{"compound": "La3Al5SiO14", "space_group": "P3", "method": "r2SCAN meta-GGA", "total spin moment [μB per formula unit]": 0.00}
{"compound": "FeCoPt", "space_group": "Pnma", "method": "LDA (VWN)", "remark": "another spin order may be lower", "magnetic moment [μB/formula unit]": 4.60}
{"compound": "SnV2O4", "space_group": "P1", "method": "r2SCAN meta-GGA", "net magnetic moment [μB per formula unit]": 0.00}
{"compound": "NiCoIn", "space_group": "P3m1", "method": "DFT-LDA", "remark": "another spin order may be lower", "magnetic moment per formula unit [μB]": 1.23}
{"compound": "YNi2Tl", "space_group": "Pmma", "method": "r2SCAN meta-GGA", "magnetic moment [μB per formula unit]": 0.00}
{"compound": "TiMo2In", "space_group": "P4/nmm", "method": "r2SCAN meta-GGA", "remark": "the magnetic order is undecided", "total magnetic moment [μB/formula unit]": 0.01}
{"compound": "NiGa2GeO6", "space_group": "C2/c", "method": "r2SCAN+U", "magnetic moment per formula unit [μB]": 0.00}
{"compound": "AlB2-type chromium diboride", "method": "r2SCAN meta-GGA", "total magnetic moment per formula unit [μB]": 0.00}